Computed values

r2SCAN with spin–orbit coupling predicts that YAlSi [Cmcm, orthorhombic] (remark: The undoped crystal's own electrons and holes change the coefficient by 10 μV/K or more up to 10²¹ per cm³ at 300 K, up to 10²¹ at 600 K and up to 10²¹ at 900 K, and the second set's often at heavier doping and lower temperature too. Those values hang on the overlap, and on giving electrons and holes the same relaxation time. r2SCAN can close a real gap) has a undoped Seebeck coefficient (c, 300 K) of 0 μV/K, a undoped Seebeck coefficient (c, 600 K) of 0 μV/K and a undoped Seebeck coefficient (c, 900 K) of 0 μV/K.

r2SCAN predicts that Y2RuB6 [Pbam, orthorhombic] has a field gradient Vzz (Ru) of -3.09 ×10²¹ V/m², a field gradient's asymmetry (Ru) of 0.27, a quadrupole coupling size (Ru) of 34.3 MHz and a highest NQR line (Ru) of 10.2 MHz.

r2SCAN gives LaYAu4 [C2/m, monoclinic] an absorption of a small sphere in water (400 to 700 nm) of 20 μm²/μm³ and an absorption of a small sphere in water (700 to 1350 nm) of 7.3 μm²/μm³.

PBEsol predicts that MgHgZn2Te4 [P3m1] has a hole mass (harmonic mean over directions) of 0.160 m_e, a shear modulus (Hill average) of 16.45 GPa, a Young's modulus (Hill average) of 43.80 GPa, an elastic constant C11 of 65.51 GPa and an elastic constant C12 of 33.18 GPa.

r2SCAN predicts that the (110) surface plane of Cu3Au-type MnPt3 (top layer a half layer of MnPt, then 2 Pt) has a tensile surface stress averaged over directions of 2.1 N/m.

r2SCAN predicts that Sb on Si's site next to Se on Si's site in diamond cubic Si [Fd-3m] has a binding energy (positive if they attract) (Sb_Si(+1) + Se_Si(+1) → Sb_Si–Se_Si(+2)) of -0.27 eV and a binding energy (positive if they attract) (Sb_Si(+1) + Se_Si(0) → Sb_Si–Se_Si(+1)) of 0.45 eV.

r2SCAN+rVV10 predicts that Tl2Mn2VTe6 [C2/m] has a sizes of spin moments (with spin-orbit coupling, Mn) of 3.94 μB, a sizes of spin moments (with spin-orbit coupling, V) of 2.21 μB, a sizes of spin moments (with spin-orbit coupling, Te) of 0.15 μB and a net spin moment (with spin-orbit coupling) of 9.43 μB per formula unit.

r2SCAN predicts that potassium cyanide (KCN) [C2/m, monoclinic] has a bulk modulus of 26 GPa. Measurements on KCN (cubic, Fm-3m) find a bulk modulus of 14.3 GPa (single crystal, 298 K, derived from single-crystal elastic constants).